1. K3At2Cl [P-3m1]: r²SCAN shifted to the HSE06 gap with spin–orbit coupling photon energy at which the direct absorption coefficient reaches 1 μm⁻¹ 3.25 eV, calculated absorption edge offset above Eg 0.12 eV, photon energy at which the direct absorption coefficient reaches 10 μm⁻¹ 4.80 eV, optical absorption coefficient for vertical transitions at a wavelength of 589 nm 0.00 per μm, η_max of an ideal 0.5 μm thick solar cell (direct transitions only) 2.5 %